Calculated properties

crystal, space group, system, theory, remark, CBM effective mass [m_0], expt.
Se9Ta2Te2, No. 43, -, PBE, -, 0.81, -
antifluorite sodium selenide, No. 225, -, r²SCAN, -, 0.26, -
NaCl-type strontium sulphide, -, +1.5% shear strain between [001] and [110], PBE+D3, doubtful, 0.41, -
T2-Al2C2Mg, -, -1.6% biaxial strain in the (11-20) plane, SCAN, -, 0.36, -
zincblende cadmium telluride, -, +1.5% uniaxial strain along [001], PBEsol+D3(BJ), -, 0.06, "unstrained CdTe (zincblende, F-43m): electron mass 0.1 m_e (300 K)"
As4CuGaSi2, No. 82, -, r²SCAN, -, 0.17, -
AlBP2, No. 156, -0.5% biaxial strain in the (11-20) plane, PBE, -, 0.29, -
aluminium sulphide, No. 167, -, PBEsol, -, 0.45, -
NaN3, R-3m, -, LDA, -, 1.36, -
zincite (zinc(II) oxide), -, +1% biaxial strain in the (0001) plane, PBE, -, 0.13, "unstrained ZnO (hexagonal (C6v), P63mc): electron mass 0.28 m_e (single crystal)"
germanium(II) chloride, No. 62, -, r²SCAN, -, 0.79, -
BrOTl, No. 166, -, r2SCAN+rVV10, -, 0.16, -
ordered Sc0.5Ga0.5N, No. 156, -, r2SCAN+rVV10, -, 0.62, -
Al2AsInSb2, No. 119, -, LDA, -, 0.04, -
GeO3Si, No. 148, -, r²SCAN, -, 1.11, -
Li8Se3S, Pm-3m, -, r2SCAN+rVV10, -, 0.37, -